Calculations on Pt2Ge in Pnma, no. 62 with r²SCAN yield a germanium electric field gradient (Vzz) of 7.43 ×10²¹ V/m², a η of the EFG at Ge of 0.81, an absolute value of eQV_zz/h at the germanium nucleus of 35.2 MHz and a highest-frequency Ge NQR line of 5.54 MHz. Calculations on LaNiAuSi2 in I-4m2 with r²SCAN yield a λ at the reflectance dip of 610 nm and a reflectance at the dip of 43 %.